DFT results

Crystal & Symmetry & Method & Remark & Result \\
\hline
MgCd₃Hg₄Se₈ & C2 & DFT-PBEsol & - & cell volume V 816.6 Å³; number of formula units Z 2 \\
ZrPt₅Cu₂ & I4/mmm & hybrid DFT (HSE06) & - & cell volume V 237.9 Å³; number of atoms in the cell 16 \\
SrAu₂GeSn & Imm2 & DFT-PBEsol & - & cell volume V 224.7 Å³; number of formula units Z 2 \\
LaZnSbS & R3̄m & r2SCAN+rVV10 & - & cell volume V (hexagonal axes, 24 atoms) 638.4 Å³; volume per atom 26.60 Å³ \\
CdHgSe₂ & Pmn2₁ & PBEsol+D3 & doubtful: this method may have relaxed the cell to another structure than the given one & cell volume V 213.5 Å³; number of formula units Z 2; volume per atom 26.69 Å³ \\
MnMoCo₆Ga₄ & I4/mmm & SevenNet-0 (machine-learned potential) & - & cell volume V (Z = 2) 292.3 Å³ \\
HfGe₂SiO₈ & Pmmm & SevenNet-0 (machine-learned potential) & - & cell volume V (Z = 1) 121.3 Å³ \\
Hg₂Al₃ & P3̄m1 & DFT (r2SCAN) & - & cell volume V 104.5 Å³; number of formula units Z 1; volume per atom 20.89 Å³ \\
Nb4VMn5 & P4/mmm & DFT (r2SCAN) & - & cell volume V (Z = 1) 137.1 Å³ \\
Rb₃HCl₂ & P3̄m1 & DFT-PBEsol & - & cell volume V (Z = 1) 193.7 Å³; volume per atom 32.28 Å³ \\
Cs₅ReO₆ & C2/m & rev-vdW-DF2 & - & cell volume V 518.4 Å³; number of formula units Z 2; volume per atom 21.60 Å³ \\
Li₄SnSiAs₄ & Amm2 & DFT-PBEsol & - & cell volume V 412.1 Å³; number of formula units Z 2 \\